PET-OMat-S (machine-learned potential) gives orthorhombic AlGaNbTi [Pmmm, No. 47] a formation energy of -0.39 eV per atom.